Computed values

Ba2UO2(PO4)2 in P-1, triclinic
functional: DFT (r2SCAN)
mean atoms-in-molecules (AIM) basin volume for Ba: 25.0 Å^3
mean atoms-in-molecules (AIM) basin volume for U: 14.6 Å^3
mean atoms-in-molecules (AIM) basin volume for P: 2.9 Å^3
mean atoms-in-molecules (AIM) basin volume for O: 16.3 Å^3